First-principles data

Within HSE06, thallium(I) metavanadate (space group Pbcm) is found to have a cell volume (Z = 4) of 351.8 Å³ and a volume per atom of 17.59 Å³.
2H-SiC (space group P63mc) was studied in r2SCAN+rVV10, where its cell volume equals 41.21 Å³ and its number of atoms in the cell equals 4.
Within r2SCAN, B2H8RbTl (space group R-3m) is found to have a cell volume (hexagonal axes, Z = 3) of 481.3 Å³ and a volume per atom of 13.37 Å³.
Within r2SCAN, C4Si3Ta (space group P3m1) is found to have a cell volume (8 atoms) of 90.40 Å³.
MgZn3SeTe2S (space group Pm) was studied in HSE06, where its cell volume (8 atoms) equals 208.9 Å³.
Fe4Rh15Ir (space group P4/mmm) was studied in r2SCAN, where its cell volume (20 atoms) equals 271.0 Å³ and its volume per atom equals 13.55 Å³.
CuZn2Au3Si2Te8 (space group P-4) was studied in HSE06, where its cell volume (Z = 1) equals 458.7 Å³ and its volume per atom equals 28.67 Å³.
CaO2Y (space group P4/mmm) was studied in r2SCAN+rVV10, where its cell volume (4 atoms) equals 54.16 Å³ and its volume per atom equals 13.54 Å³.